Within rVV10, Zr₃SeS₅ (R3) is found to have a unit cell volume (hexagonal axes, Z = 3) of 638.1 Å³ and a volume per atom of 23.63 Å³. Within PBE+U, CsK₂Mn₂F₉ (P-62c) is found to have a unit cell volume (Z = 2) of 495.6 Å³. Rb₂PuF₇ (C2/c) was studied in r2SCAN+U, where its unit cell volume equals 648.4 Å³ and its number of atoms in the cell equals 40. LaAg₂Ga₂ (I4/mmm) was studied in SOGGA, where its unit cell volume equals 201.4 Å³ and its number of formula units Z equals 2.